r2SCAN run on SrMg₂P₂O₈(101̄1) slab (P3̄), thickness t = 7.8 Å finished: surface energy per unit area = 0.50 J/m²
r2SCAN run on NaZnSnSb(110) slab (P2₁2₁2₁) finished: surface energy per unit area = 0.39 J/m²
r2SCAN run on MoCr4 (I4/m), (100) surface, 6.5 Å film finished: surface energy per unit area = 3.48 J/m²
r²SCAN+rVV10 run on MoP₂S₂(0001) slab (P6₃/mmc) finished: surface energy per unit area = 0.18 J/m²
r2SCAN run on Mg₆SiO₈(211) slab (Fm3̄m) finished: surface energy per unit area = 2.25 J/m²
r2SCAN run on Ca₃SnS₄(210) slab (Pm3̄m) finished: surface energy per unit area = 0.62 J/m²
r2SCAN run on BaNd₄Os₅Si₁₅(301) slab (I4) (remark: perhaps lowered by a distortion) finished: surface energy per unit area = 1.51 J/m²
r2SCAN run on Ag₂Mo₂O₇(010) slab (P1̄) finished: surface energy per unit area = 0.29 J/m²
PET-OMat-S (machine-learned potential) run on InCu3Au4Sn4 (C2/m), (100) surface, 13.2 Å film finished: surface energy per unit area = 0.53 J/m²
r2SCAN run on GeSi₃O₈(130) slab (Cc) (remark: perhaps lowered by a distortion) finished: surface energy per unit area = 2.10 J/m²
r2SCAN run on Zr₂Se₂S(001) slab (Fddd) finished: surface energy per unit area = 0.52 J/m²
r2SCAN run on TiNi2Rh (P4/mmm), (001) surface finished: surface energy per unit area = 2.63 J/m²
r2SCAN run on Nb₂W₆Mn(112̄1) slab (P3̄m1) finished: surface energy per unit area = 3.28 J/m²
HSEsol run on Sc₅Ru₄Pt(101) slab (P4/mmm), thickness t = 6.2 Å (remark: doubtful: it includes the strain energy of another functional's geometry) finished: surface energy per unit area = 2.45 J/m²
N12 run on CdSnHg₂Se₄(110) slab (Pmn2₁), thickness t = 11.4 Å (remark: doubtful: it includes the strain energy of another functional's geometry) finished: surface energy per unit area = 0.02 J/m²
r2SCAN run on BiPO₄(101̄0) slab (P31m) finished: surface energy per unit area = 0.12 J/m²
r2SCAN run on Zr₃Tc₂Zn(101̄0) slab (P3̄m1) finished: surface energy per unit area = 2.07 J/m²
r2SCAN run on UTi(112̄0) slab (P6/mmm) finished: surface energy per unit area = 2.02 J/m²
r²SCAN+U run on VO (Pmmn), (010) surface finished: surface energy per unit area = 1.36 J/m²
r2SCAN run on fergusonite NdNbO₄(241̄) slab finished: surface energy per unit area = 1.14 J/m²
r2SCAN run on Ra3Ti2O7 (I4/mmm), (001) surface finished: surface energy per unit area = 0.28 J/m²
r2SCAN run on Mn15Ni16Zn (Fm-3m), (100) surface finished: surface energy per unit area = 2.13 J/m²
r²SCAN+rVV10 run on P₄O₇(101) slab (P2₁/c) finished: surface energy per unit area = 0.18 J/m²
r2SCAN run on Cs₂PbGe(210) slab (P4̄2c) (remark: perhaps lowered by a distortion) finished: surface energy per unit area = 0.21 J/m²
r2SCAN run on Ti₁₀Si₃As₃(101̄0) slab (P6̄2m) finished: surface energy per unit area = 1.90 J/m²
SevenNet-l3i5 (machine-learned potential) run on BaSr5O6 (C2/m), (010) surface, 16.5 Å film finished: surface energy per unit area = 1.17 J/m²
r2SCAN run on NaAlSe₂(110) slab (I4/mcm) (remark: may be polar) finished: surface energy per unit area = 0.95 J/m²
r²SCAN+rVV10 run on MgSi4C4O (P-3m1), (0001) surface finished: surface energy per unit area = 2.24 J/m²
r2SCAN run on Sr₂Pt₄As₃(114) slab (I4̄m2) finished: surface energy per unit area = 0.74 J/m²
r2SCAN run on Sc₂InS(101̄4) slab (R3̄m) finished: surface energy per unit area = 0.83 J/m²
r2SCAN run on Li₃MgHf₁₂N₁₆(001) slab (Amm2) finished: surface energy per unit area = 1.45 J/m²
r2SCAN run on Sc₃IrAl₃Si₂(112̄1) slab (P6̄2m) finished: surface energy per unit area = 1.63 J/m²